DFT results

DFT-r2SCAN run on Bi6WO12 [R-3] finished: lowest formation energy of an AB + BA antisite defect pair = 1.34 eV
DFT-r2SCAN run on Ga3Pt5 [Cmmm] finished: lowest formation energy of an AB + BA antisite defect pair = 0.87 eV